We ran DD-RSH-CAM on indium on the scandium site (InSc) in ScInTe$_3$ (Cmc2$_1$) and found that its (0/1-) CTL above the VBM is 1.26 eV and its (0/1-) CTL below the CBM is 0.07 eV.
When Li on Ge's site in GeS (P21/m) is calculated with HSE06 (remark: The perfect crystal gains by a distortion that a defect or a carrier set off in another calculation, so it is probably unstable at 0 K, and these numbers are for the undistorted form), the (0/1-) CTL above the VBM is 0.00 eV and the (0/1-) CTL below the CBM is 0.47 eV.
We ran r²SCAN with HSE06 band edges on the hydrogen interstitial (H$_{i}$) in boron suboxide (B$_6$O) (R$\bar{3}$m) and found that its (1+/0) CTL above the VBM is 2.70 eV and its (1+/0) CTL below the CBM is 0.11 eV.
We ran HSE06 on the boron-oxygen pair (BSi–OC) in 4H-silicon carbide (P6$_3$mc) and found that its (1+/0) CTL above the VBM is 2.87 eV and its (1+/0) CTL below the CBM is 0.27 eV.
We ran HSE06 on C on O's site next to C on O's site in alpha-quartz SiO2 (P3221) and found that its (0/1-) CTL above the VBM is 5.92 eV and its (0/1-) CTL below the CBM is 1.86 eV.
When phosphorus-site oxygen (OP) in Ba$_2$MgGa$_2$P$_4$ (C2/m) (on the 4i (0.48, 0, 0.23) site) is calculated with r²SCAN with HSE06 band edges, the (1+/0) CTL above the VBM is 0.90 eV and the (1+/0) CTL below the CBM is 0.01 eV.
When a sulfur vacancy defect (VS) in LaSbS$_2$Br$_2$ (P2$_1$/c) (4e Wyckoff site, (x, y, z) = (0.16, 0.07, 0.81)) is calculated with r²SCAN+rVV10 with HSE06 band edges (remark: further charges may be stable), the (2+/1+) CTL above the VBM is 1.14 eV, the (2+/1+) CTL below the CBM is 1.85 eV, the (1+/0) CTL above the VBM is 1.37 eV and the (1+/0) CTL below the CBM is 1.62 eV.
We ran HSE06 on F on O's site in dolomite CaMg(CO3)2 (R-3) and found that its (1+/0) CTL above the VBM is 4.09 eV, its (1+/0) CTL below the CBM is 3.12 eV, its (0/1-) CTL above the VBM is 4.40 eV and its (0/1-) CTL below the CBM is 2.81 eV.
We ran DD-RSH-CAM on a copper vacancy defect (VCu) in Cu$_3$GaAl$_2$Se$_6$ (C2) (site multiplicity 2, Wyckoff letter b, coordinates 0, 0.25, 0.5) and found that its (0/1-) CTL above the VBM is 0.08 eV and its (0/1-) CTL below the CBM is 2.51 eV.
We ran HSE06 on tungsten on the zinc site (WZn) in strontium zinc tungstate (Sr$_2$ZnWO$_6$) (P2$_1$/c) (remark: The perfect crystal gains by a distortion that a defect or a carrier set off in another calculation, so it is probably unstable at 0 K, and these numbers are for the undistorted form) and found that its (4+/3+) CTL above the VBM is 3.35 eV, its (4+/3+) CTL below the CBM is 1.23 eV, its (3+/2+) CTL above the VBM is 3.48 eV, its (3+/2+) CTL below the CBM is 1.10 eV, its (2+/1+) CTL above the VBM is 3.50 eV and its (2+/1+) CTL below the CBM is 1.08 eV.
We ran r2SCAN on lanthanum-site carbon (CLa) in A-lanthanum oxide (remark: C_La(-5) may not be converged; C_La can rearrange into a lower defect; the host may rearrange around C_La(-5); the host may rearrange around C_La(-4)) and found that its (4-/5-) CTL above the VBM is 3.90 eV.
When Mg on In's site in Cu2InGaTe2Se2 (C2) is calculated with r²SCAN+rVV10 with HSE06 band edges, the (0/1-) CTL above the VBM is 0.03 eV and the (0/1-) CTL below the CBM is 0.94 eV.
We ran HSE06 on the scandium self-interstitial (Sc$_{i}$) in scandium oxychloride (ScOCl) (Pmmn) (remark: further charges may be stable) and found that its (3+/2+) CTL above the VBM is 3.12 eV, its (3+/2+) CTL below the CBM is 2.88 eV, its (2+/1+) CTL above the VBM is 4.56 eV, its (2+/1+) CTL below the CBM is 1.44 eV, its (1+/0) CTL above the VBM is 5.39 eV and its (1+/0) CTL below the CBM is 0.61 eV.
When tellurium-site tantalum (TaTe) in a-Te$_{0.3333}$O$_{0.6667}$ (average over sites) is calculated with HSE06 (remark: this method failed its lab check; a learned potential made the glass; the carrier often lies away from the defect), the (1+/0) CTL above the VBM is 2.70 eV, the (1+/0) CTL below the CBM is 1.23 eV, the (0/1-) CTL above the VBM is 2.26 eV, the (0/1-) CTL below the CBM is 1.66 eV, the (1+/1-) CTL above the VBM is 2.48 eV and the (1+/1-) CTL below the CBM is 1.44 eV.
When a selenium vacancy defect (VSe) in AgIn$_5$Se$_8$ (P$\bar{4}$2m) (Wyckoff position 4n (0.28, 0.28, 0.88)) is calculated with r²SCAN+rVV10 with HSE06 band edges, the (1+/0) CTL above the VBM is 0.15 eV and the (1+/0) CTL below the CBM is 1.03 eV.
When an oxygen vacancy defect (VO) in K$_2$SrP$_4$O$_{12}$ (I$\bar{4}$) (Wyckoff site 8g, x = 0.19, y = 0.75, z = 0.34) is calculated with r²SCAN with HSE06 band edges (remark: further charges may be stable), the (2+/0) CTL above the VBM is 2.50 eV and the (2+/0) CTL below the CBM is 5.15 eV.
When the copper-vacancy pair (CuGa–VAs) in zincblende gallium arsenide is calculated with r2SCAN, the (1+/1-) CTL above the VBM is 0.28 eV.
We ran HSE06 on tellurium on the cadmium site (TeCd) in HgCdTe$_2$ (P3m1) (remark: further charges may be stable) and found that its (2+/1+) CTL above the VBM is 0.08 eV, its (2+/1+) CTL below the CBM is 0.53 eV, its (1+/0) CTL above the VBM is 0.20 eV and its (1+/0) CTL below the CBM is 0.41 eV.
When Cl on O's site next to Zn on Al's site in α-Al2O3 (R-3c) is calculated with HSE06, the (2+/1+) CTL above the VBM is 0.53 eV, the (2+/1+) CTL below the CBM is 7.58 eV, the (1+/0) CTL above the VBM is 0.79 eV and the (1+/0) CTL below the CBM is 7.32 eV.
When Al on Y's site next to Al on Y's site in cubic Y2O3 (Ia-3) is calculated with r2SCAN, the (1+/0) CTL above the VBM is 0.55 eV and the (0/1-) CTL above the VBM is 4.44 eV.
When tungsten-site niobium (NbW) in 2H-tungsten disulfide is calculated with r²SCAN+rVV10 with HSE06 band edges, the (0/1-) CTL above the VBM is 0.10 eV and the (0/1-) CTL below the CBM is 1.56 eV.
When sulfur-site nitrogen (NS) in CuInSeS (Cc) is calculated with r²SCAN with HSE06 band edges, the (0/1-) CTL above the VBM is 0.05 eV and the (0/1-) CTL below the CBM is 0.95 eV.
When the hydrogen interstitial (H$_{i}$) in Mg$_3$CdTe$_4$ (P$\bar{4}$m2) is calculated with r²SCAN+rVV10 with HSE06 band edges, the (1+/1-) CTL above the VBM is 1.29 eV and the (1+/1-) CTL below the CBM is 1.48 eV.
When the magnesium-magnesium pair (MgZr–MgZr) in monoclinic zirconia is calculated with HSE06, the (2-/4-) CTL above the VBM is 1.95 eV and the (2-/4-) CTL below the CBM is 3.26 eV.